Simulation summary

Task: estimate the r²SCAN+U shifted to the HSE06 gap result for TlBa2FeO5 [Cmc21].
Answer: refractive index at long wavelengths 2.10, electronic permittivity 4.42, refractive index at 589 nm 2.20, birefringence at long wavelengths 0.093, birefringence at 589 nm 0.101 and onset of direct absorption at 1 per μm 2.94 eV

Q: What does r²SCAN shifted to the HSE06 gap give for β-aluminum trihydride?
A: The refractive index at long wavelengths is 1.75, the electronic permittivity is 3.07, the refractive index at 589 nm is 1.80, the Abbe number is 25, the onset of direct absorption at 1 per μm is 5.39 eV and the calculated onset above band gap is 1.07 eV.

Q: What does r²SCAN+rVV10 shifted to the HSE06 gap give for Bi5CuS8 [F-43m]?
A: The refractive index at long wavelengths is 3.29, the electronic permittivity is 10.8, the refractive index at 589 nm is 4.69, the onset of direct absorption at 1 per μm is 1.94 eV, the calculated onset above band gap is 0.19 eV and the onset of direct absorption at 10 per μm is 2.12 eV.

Q: What does r²SCAN+rVV10 shifted to the HSE06 gap give for KAs₄O₆At [P6/mmm]?
A: The refractive index at long wavelengths is 2.13, the electronic permittivity is 4.55, the refractive index at 589 nm is 2.23, the birefringence at long wavelengths is 0.167, the birefringence at 589 nm is 0.204 and the Abbe number is 15.

Task: estimate the r²SCAN shifted to the HSE06 gap + SOC result for Fr₂PdPo₂ [Immm].
Answer: refractive index at long wavelengths 3.05, electronic permittivity 9.28, refractive index at 589 nm 2.40, birefringence at long wavelengths 1.238, birefringence at 589 nm 0.165 and onset of direct absorption at 1 per μm 1.24 eV

Task: estimate the r²SCAN+rVV10 shifted to the HSE06 gap result for RbSnH [P2₁/m].
Answer: refractive index at long wavelengths 2.77, electronic permittivity 7.69, refractive index at 589 nm 3.25, birefringence at long wavelengths 1.091, birefringence at 589 nm 1.917 and onset of direct absorption at 1 per μm 1.02 eV

Q: What does r²SCAN+rVV10 shifted to the HSE06 gap give for C₁₄H₁₄CdN₂O₅ [P1̄]?
A: The refractive index at long wavelengths is 1.75, the electronic permittivity is 3.05, the refractive index at 589 nm is 1.78, the birefringence at long wavelengths is 0.210, the birefringence at 589 nm is 0.234 and the Abbe number is 26.

Task: estimate the r²SCAN+rVV10 shifted to the HSE06 gap result for barium chloride iodide (BaICl) [Pnma].
Answer: refractive index at long wavelengths 1.95, electronic permittivity 3.79, refractive index at 589 nm 1.99, birefringence at long wavelengths 0.022, birefringence at 589 nm 0.024 and Abbe number 30

Q: What does r²SCAN+rVV10 shifted to the HSE06 gap give for Ca₂MgSb₂ [P2₁/c]?
A: The refractive index at long wavelengths is 3.04, the electronic permittivity is 9.25, the refractive index at 589 nm is 3.85, the birefringence at long wavelengths is 0.039, the birefringence at 589 nm is 0.055 and the onset of direct absorption at 1 per μm is 1.98 eV.

Task: estimate the r²SCAN+U shifted to the HSE06 gap result for Li₂Fe₃SnO₈ [Cc].
Answer: refractive index at long wavelengths 2.40, electronic permittivity 5.76, refractive index at 589 nm 2.12, birefringence at long wavelengths 0.353, birefringence at 589 nm 0.761 and onset of direct absorption at 1 per μm 1.55 eV

Q: What does r²SCAN+rVV10 shifted to the HSE06 gap give for ThS2Br2 [C2/m]?
A: The refractive index at long wavelengths is 2.09, the electronic permittivity is 4.35, the refractive index at 589 nm is 2.16, the birefringence at long wavelengths is 0.134, the birefringence at 589 nm is 0.150 and the Abbe number is 21.

Q: What does r²SCAN+rVV10 shifted to the HSE06 gap give for C₂₄H₂₀Cd₂Cl₂N₁₂O₂ [P1̄]?
A: The refractive index at long wavelengths is 1.85, the electronic permittivity is 3.41, the refractive index at 589 nm is 1.94, the birefringence at long wavelengths is 0.439, the birefringence at 589 nm is 0.506 and the Abbe number is 9.7.

Q: What does r²SCAN shifted to the HSE06 gap give for disilver sulfate (Ag₂SO₄) [I4̄2m]?
A: The refractive index at long wavelengths is 1.75, the electronic permittivity is 3.05, the refractive index at 589 nm is 1.77, the birefringence at long wavelengths is 0.034, the birefringence at 589 nm is 0.036 and the Abbe number is 42.
Experiment gives Ag2SO4 (Fddd) a refractive index of 1.758.

Q: What does r²SCAN+U shifted to the HSE06 gap give for Ba₃TiMo₂O₉ [C2]?
A: The refractive index at long wavelengths is 2.61, the electronic permittivity is 6.83, the birefringence at long wavelengths is 0.340, the birefringence at 589 nm is 1.213 and the onset of direct absorption at 1 per μm is 1.70 eV.

Q: What does r²SCAN+rVV10 shifted to the HSE06 gap give for Ba₃ScBi₃ [P2₁/c]?
A: The refractive index at long wavelengths is 3.03, the electronic permittivity is 9.16, the refractive index at 589 nm is 3.72, the birefringence at long wavelengths is 0.132, the birefringence at 589 nm is 0.489 and the onset of direct absorption at 1 per μm is 1.53 eV.

Task: estimate the r²SCAN+rVV10 shifted to the HSE06 gap result for C₁₂H₁₁N₅O₆S [P1̄].
Answer: refractive index at long wavelengths 1.80, electronic permittivity 3.24, refractive index at 589 nm 1.85, birefringence at long wavelengths 0.262, birefringence at 589 nm 0.307 and Abbe number 19

Task: estimate the r²SCAN+rVV10 shifted to the HSE06 gap result for Rb₂PtTe₂ [Immm].
Answer: refractive index at long wavelengths 2.51, electronic permittivity 6.33, refractive index at 589 nm 2.87, birefringence at long wavelengths 0.787, birefringence at 589 nm 1.231 and onset of direct absorption at 1 per μm 2.47 eV

Task: estimate the r²SCAN+U shifted to the HSE06 gap result for SrCaVF₆ [P3̄1c].
Answer: refractive index at long wavelengths 1.45, electronic permittivity 2.11, refractive index at 589 nm 1.46, birefringence at long wavelengths 0.021, birefringence at 589 nm 0.022 and Abbe number 78

Task: estimate the r²SCAN+rVV10 shifted to the HSE06 gap result for Rb₂SeBr₂Cl₄ [I4/mmm].
Answer: refractive index at long wavelengths 2.17, electronic permittivity 4.73, refractive index at 589 nm 2.37, birefringence at long wavelengths 0.196, birefringence at 589 nm 0.320 and Abbe number 6.7

Q: What does r²SCAN+rVV10 shifted to the HSE06 gap give for PbInPuCl6 [P-31c]?
A: The refractive index at long wavelengths is 1.83, the electronic permittivity is 3.34, the refractive index at 589 nm is 1.87, the birefringence at long wavelengths is 0.053, the birefringence at 589 nm is 0.056 and the Abbe number is 29.

Q: What does r²SCAN shifted to the HSE06 gap give for Ba₂CdB₆O₁₂ [R3̄]?
A: The refractive index at long wavelengths is 1.68, the electronic permittivity is 2.81, the refractive index at 589 nm is 1.69, the birefringence at long wavelengths is 0.084, the birefringence at 589 nm is 0.088 and the Abbe number is 67.

Task: estimate the r²SCAN+U+rVV10 shifted to the HSE06 gap result for Fe₂InI₈ [Cm].
Answer: refractive index at long wavelengths 2.37, electronic permittivity 5.60, refractive index at 589 nm 2.60, birefringence at long wavelengths 0.201, birefringence at 589 nm 0.469 and onset of direct absorption at 1 per μm 1.47 eV

Q: What does r²SCAN shifted to the HSE06 gap give for platinum trifluoride (PtF₃) [R3̄]?
A: The refractive index at long wavelengths is 2.16, the electronic permittivity is 4.67, the refractive index at 589 nm is 2.44, the birefringence at long wavelengths is 0.116, the birefringence at 589 nm is 0.171 and the onset of direct absorption at 1 per μm is 2.79 eV.

Task: estimate the r²SCAN+rVV10 shifted to the HSE06 gap result for TiP₂O₆F₂ [P3̄].
Answer: refractive index at long wavelengths 1.71, electronic permittivity 2.93, refractive index at 589 nm 1.75, birefringence at long wavelengths 0.092, birefringence at 589 nm 0.104 and Abbe number 28

Q: What does r²SCAN+rVV10 shifted to the HSE06 gap give for HgZnTe₂ [Pmc2₁]?
A: The refractive index at long wavelengths is 3.01, the electronic permittivity is 9.07, the refractive index at 589 nm is 3.34, the birefringence at long wavelengths is 0.043, the birefringence at 589 nm is 0.043 and the onset of direct absorption at 1 per μm is 1.12 eV.

Task: estimate the r²SCAN+rVV10 shifted to the HSE06 gap result for CaSnI [R-3m].
Answer: refractive index at long wavelengths 2.99, electronic permittivity 8.96, refractive index at 589 nm 3.86, birefringence at long wavelengths 0.441, birefringence at 589 nm 1.068 and onset of direct absorption at 1 per μm 1.61 eV

Task: estimate the r²SCAN shifted to the HSE06 gap result for ThCdAsN [R3̄m].
Answer: refractive index at long wavelengths 3.20, electronic permittivity 10.2, refractive index at 589 nm 3.67, birefringence at long wavelengths 0.269, birefringence at 589 nm 0.350 and onset of direct absorption at 1 per μm 1.66 eV

Q: What does r²SCAN shifted to the HSE06 gap give for Na₂ScCrS₄ [P2/m]?
A: The refractive index at long wavelengths is 2.46, the electronic permittivity is 6.05, the refractive index at 589 nm is 2.68, the birefringence at long wavelengths is 0.229, the birefringence at 589 nm is 0.338 and the onset of direct absorption at 1 per μm is 2.68 eV.

Q: What does r²SCAN+U shifted to the HSE06 gap give for NiTiF₆ [Fm3̄m]?
A: The refractive index at long wavelengths is 1.55, the electronic permittivity is 2.42, the refractive index at 589 nm is 1.58, the Abbe number is 34, the onset of direct absorption at 1 per μm is 5.19 eV and the calculated onset above band gap is 0.00 eV.

Q: What does r²SCAN shifted to the HSE06 gap give for Sr₂HfTiO₆ [Fm3̄m]?
A: The refractive index at long wavelengths is 2.07, the electronic permittivity is 4.29, the refractive index at 589 nm is 2.12, the Abbe number is 28, the onset of direct absorption at 1 per μm is 4.44 eV and the calculated onset above band gap is 0.32 eV.

Task: estimate the r²SCAN+U shifted to the HSE06 gap result for CuNiP₂O₇ [C2].
Answer: refractive index at long wavelengths 1.76, electronic permittivity 3.10, refractive index at 589 nm 1.80, birefringence at long wavelengths 0.116, birefringence at 589 nm 0.140 and Abbe number 26

Q: What does r²SCAN shifted to the HSE06 gap give for In2S3 [C2/m]?
A: The refractive index at long wavelengths is 2.54, the electronic permittivity is 6.43, the refractive index at 589 nm is 2.77, the birefringence at long wavelengths is 0.030, the birefringence at 589 nm is 0.125 and the onset of direct absorption at 1 per μm is 1.79 eV.
In experiments on In2S3 (I41/amd), the electronic permittivity is 6.5. In experiments on In2S3 (γ, P-3m1), the refractive index is 3.06 (300 K, As-doped).